Simulation summary

formula, symmetry, theory, formation energy [eV per atom]
CI6Cl3, No. 8, r²SCAN+D4, 0.0